When Pb3La5 (space group P63/mcm) is calculated with PBE+D3(BJ), the unit cell volume (16 atoms) is 551.8 Å³ and the volume per atom is 34.49 Å³. When BiInRb2I6 (space group R3) is calculated with GGA-PBEsol, the unit cell volume (hexagonal axes, Z = 3) is 1394 Å³. We ran GGA-PBEsol on Cu4Ni3Mo (space group P-4m2) and found that its unit cell volume (8 atoms) is 91.80 Å³. When B19 TiAu (space group Pmma) is calculated with HSEsol (remark: doubtful), the unit cell volume is 65.51 Å³ and the number of atoms in the cell is 4. When WGeSi (space group Cmmm) is calculated with r²SCAN, the unit cell volume is 170.9 Å³ and the number of formula units Z is 4. We ran LDA on Ga2Te4Se (space group C2/m) and found that its unit cell volume is 406.6 Å³, its number of formula units Z is 2 and its volume per atom is 29.04 Å³. We ran PET-OMAD-S (machine-learned potential) on Tl2Ga2SeTe2S (space group Pm) and found that its unit cell volume is 434.2 Å³ and its number of formula units Z is 2. When Ba3K (space group P63/mmc) is calculated with RPBE, the unit cell volume is 486.5 Å³ and the number of atoms in the cell is 8. When SrPd2Zn9 (space group I41/amd) is calculated with r²SCAN, the unit cell volume (Z = 4) is 779.0 Å³. We ran r2SCAN+rVV10 on SnVF8 (space group C2/m) and found that its unit cell volume is 244.0 Å³, its number of atoms in the cell is 20 and its volume per atom is 12.20 Å³. We ran GGA-PBEsol on Pt2VNb (space group P4/mmm) and found that its unit cell volume (4 atoms) is 59.32 Å³ and its volume per atom is 14.83 Å³. We ran SevenNet-l3i5 (machine-learned potential) on Cu3Al2S6 (space group R3) and found that its unit cell volume (hexagonal axes, 33 atoms) is 649.5 Å³. When Nb2Hf2C3N (space group R3m) is calculated with LDA, the unit cell volume (hexagonal axes) is 269.5 Å³ and the number of formula units Z is 3. We ran GGA-PBEsol on ZrSe (space group P63/mmc) (remark: doubtful) and found that its unit cell volume (4 atoms) is 77.25 Å³. We ran r2SCAN+rVV10 on In2O5P (space group P-1) and found that its unit cell volume is 197.6 Å³, its number of formula units Z is 2 and its volume per atom is 12.35 Å³. When V5B12 (space group C2/m) is calculated with r²SCAN, the unit cell volume is 263.2 Å³ and the number of formula units Z is 2. When Sc2O3 (space group R-3c) is calculated with CHGNet 0.3.0 (machine-learned potential), the unit cell volume (hexagonal axes) is 357.5 Å³ and the number of formula units Z is 6. When braunite (Mn7SiO12) is calculated with MS2, the unit cell volume is 1653 Å³ and the number of formula units Z is 8. We ran GGA-PBEsol on Ga2SSe2 (space group Imm2) and found that its unit cell volume is 234.3 Å³ and its number of formula units Z is 2. We ran GGA-PBEsol on NiCoMn2Ge2 (space group P-6m2) and found that its unit cell volume is 71.50 Å³ and its number of formula units Z is 1. We ran r²SCAN on Mn2Fe2Rh4B (space group P4/mmm) and found that its unit cell volume (Z = 1) is 118.4 Å³. We ran GGA-PBE on Y3Fe4Sn4 (space group Immm) and found that its unit cell volume is 457.8 Å³ and its number of formula units Z is 2. When C15 LaRh2 (space group Fd-3m) is calculated with vdW-DF3-opt2, the unit cell volume (Z = 8) is 444.5 Å³ and the volume per atom is 18.52 Å³. We ran PET-OMat-S (machine-learned potential) on Ge2BiSbTe5 (space group Cm) and found that its unit cell volume (18 atoms) is 599.5 Å³ and its volume per atom is 33.31 Å³. We ran LDA on Y2Se3 (space group R-3m) and found that its unit cell volume (hexagonal axes) is 402.2 Å³, its number of atoms in the cell is 15 and its volume per atom is 26.82 Å³. When B3 beryllium monosulfide is calculated with GGA-PBEsol, the unit cell volume is 113.4 Å³ and the number of formula units Z is 4. We ran r²SCAN on cubic perovskite calcium ferrate(IV) and found that its unit cell volume (5 atoms) is 52.60 Å³. When YLaS4 (space group P21) is calculated with rev-vdW-DF2, the unit cell volume is 255.2 Å³ and the number of atoms in the cell is 12. We ran r²SCAN on TaGdON2 (space group Pna21) and found that its unit cell volume (Z = 4) is 251.0 Å³. When AlMn3Mg2Te8 (space group R-3m) is calculated with SevenNet-0 (machine-learned potential), the unit cell volume (hexagonal axes, 42 atoms) is 1238 Å³. When CdAgPO4 (space group I-4) is calculated with WC, the unit cell volume (14 atoms) is 219.3 Å³. We ran r2SCAN+rVV10 on PdO2 (palladium(IV) oxide) (space group Pnnm) and found that its unit cell volume (Z = 10) is 331.5 Å³ and its volume per atom is 11.05 Å³.